Calculations on Ba3PBr3 (P21/m) with r2SCAN yield a total spin moment of 0.00 μB/formula unit.
With r2SCAN+U, we obtain for monoclinic Ag2Ni4MnFePd2P6O24 (No. 5) (remark: the magnetic order is undecided) a total spin moment of 1.00 μB/formula unit.
Calculations on cubic CuNi2Sb (No. 225) with r2SCAN yield a total spin moment of 0.00 μB/formula unit.
Calculations on rhombohedral Pb2FeLiO6 (No. 146) with SCAN (remark: doubtful: the run may have ended in a false, metastable or unconverged electronic or spin state; another spin order may be lower) yield a total spin moment of 1.17 μB/formula unit.
With HSE06, we obtain for tetragonal V2BeO6 (No. 96) a total spin moment of 0.00 μB/formula unit.
With r2SCAN, we obtain for hexagonal VZrS4 (No. 187) (remark: doubtful; another spin order may be lower) a total spin moment of 1.00 μB/formula unit.
With r2SCAN+rVV10, we obtain for monoclinic TaSnLaO6 (No. 14) a total spin moment of 0.00 μB/formula unit.
With r2SCAN, we obtain for orthorhombic Al2Y5O2 (No. 74) a total spin moment of 0.00 μB/formula unit.